Computed values

When the Mössbauer hyperfine parameters of 189Os in LiOsO₃ (No. 167) is calculated with DFT-r2SCAN, the Os isomer shift relative to a ¹⁸⁹Ir source is 0.03 mm/s.